Simulation summary

* Co2GaB (#38): r²SCAN unit-cell volume 80.32 Å³, number of formula units Z 2